Sc3IrO6 in R-3 by vdW-DF => theoretical band-gap energy 2.11 eV
VGe2 in P6222 by r2SCAN+D3(BJ)-ATM => formation energy per atom -0.16 eV atom⁻¹
TlBa4Ti2Ta3O16 in P4/mmm by r2SCAN+rVV10 => cell volume per atom 14.2 Å^3/atom
Nb3TiC2Sn2 in P3m1 by PBEsol+SOC => density of states within about 0.2 eV of the Fermi energy 0.492 states/eV per atom